Computed values

Within r²SCAN+U, the (100) surface of Ni2GeO4 (Fd-3m) (remark: with the H2O and NH3 split) is found to have an adsorption energy difference (H2O minus NH3) at a metal or metalloid cation site of -0.32 eV.
CuSnSbS4 (Imma) (at 300 K) was studied in r²SCAN (remark: metallic, and in good metals electrons carry most of the heat; the lattice part leaves out scattering by electrons, so may be too high), where its a-axis κph within one 100 nm crystallite equals 1.5 W/m-K, its lattice thermal conductivity along the b axis within a single 100 nm grain equals 1.4 W/m-K and its lattice contribution to the thermal conductivity along c within one grain of size 100 nm equals 1.3 W/m-K.
Within r²SCAN+U, Ca2TaWO6 (R3) is found to have an EFG tensor eigenvalue Vzz for Ta of 2.88 ×10²¹ V/m², an asymmetry parameter of the electric field gradient at Ta of 0.00, an abs(CQ) for Ta of 221 MHz, a highest zero-field quadrupole resonance frequency of the Ta nuclei of 47.4 MHz, an EFG tensor eigenvalue Vzz for W of 4.50 ×10²¹ V/m² and an asymmetry parameter of the electric field gradient at W of 0.00.
the (100) KLi2BO3 surface (Pnma) (K-terminated, with O beneath) was studied in r²SCAN, where its height of occupied surface states above the valence-band maximum (VBM) equals 0.26 eV, its empty surface state depth below EC equals 0.95 eV and its mean in-plane tensile surface stress equals -0.2 N/m.
AlN was studied in r²SCAN, where its phonon free energy at 50 K equals 99 meV/atom, its phonon free energy at 100 K equals 99 meV/atom, its phonon free energy at 200 K equals 96 meV/atom, its phonon free energy at 298 K equals 88 meV/atom, its phonon free energy at 600 K equals 36 meV/atom and its phonon free energy at 1000 K equals -85 meV/atom.
Within r²SCAN, Co2Rh2Ir3 (C2/m) is found to have an abs(m_spin) on Co (SOC) of 1.91 Bohr magnetons.
Within r²SCAN, Ta4NbIr5 (P4/mmm) is found to have a reflectivity for light of wavelength 450 nm of 57 %, a reflectivity for light of wavelength 550 nm of 51 %, a reflectivity for light of wavelength 633 nm of 44 % and a reflectivity for light of wavelength 650 nm of 43 %.
Within r²SCAN+U, FeVSiO5 (C2/c) is found to have a formation energy of -2.48 eV per atom.
K2S2O7 (C2/c) was studied in HSE, where its optical dielectric constant equals 2.22, its n equals 1.49, its double refraction equals 0.037, its R (below Eg) equals 0.039 and its high-frequency polarizability α∞ equals 11.3 Å³ per formula unit.
Within r²SCAN, Co7Ge (Cmmm) is found to have a theoretical bandgap of 0.00 eV.
151Eu Mössbauer spectroscopy of NaEu3Ti4O12 (Pm) was studied in r²SCAN, where its mean isomer shift δ with respect to EuF3 equals -8.0 mm/s.
A neutral vacancy on the Be sublattice (VBe) in BeInAlSe4 (I-4) (56-atom simulation cell, with respect to the elemental phases) was studied in HSE (remark: doubtful: it includes the strain energy of another functional's geometry), where its E_form equals 3.31 eV.
Ru2Ir3Zn (P4/mmm) was studied in r²SCAN, where its abs(CQ) for Zn equals 10.0 MHz and its highest zero-field quadrupole resonance frequency of the Zn nuclei equals 3.01 MHz.
GaNbF8 (Cmmm) was studied in GW (G0W0@HSE06), where its theoretical bandgap equals 8.15 eV.
Within r²SCAN, SiGe3O8 (P-4) (-1.2% (001) biaxial strain) is found to have a softest optical mode frequency at q = 0 (negative if unstable) of 46.63 cm⁻¹.
Within HSE, Sr2Cu4Ge3Si (P-4m2) is found to have a theoretical bandgap of 0.00 eV.